With r2SCAN meta-GGA, we obtain for the (021) surface of Mg5Pd6Si (Cmmm) (ending in half a plane of Mg over Pd) a surface energy per unit area of 1.4 J/m^2. Calculations on BiLuO4(11-1) (No. 13) with r2SCAN meta-GGA yield a surface energy per unit area of 1.0 J/m^2. With r2SCAN meta-GGA, we obtain for Nb2TiC2(10-1) (No. 15) a surface energy per unit area of 2.0 J/m^2. With r2SCAN+rVV10, we obtain for Cu3Ge(0001) (No. 194) (12.5-Å-thick slab) a surface energy per unit area of 1.3 J/m^2.